Computed values

Formula  Symmetry  Method  Total energy with respect to the I41md-ordered phase [meV per atom]
IrAlO4  P-42_1m, tetragonal  MACE-MPA-0 (machine-learned potential)  -13.49